At the DFT (r2SCAN) level, hexagonal UPdAs (No. 194) (remark: the crystal is unstable) shows a −ΔE_rxn with H2O(s) of 2.24 eV per molecule.